Calculations on Pd2PtGa (P4/mmm) with r2SCAN yield a calculated Eg (with SOC) of 0.00 eV.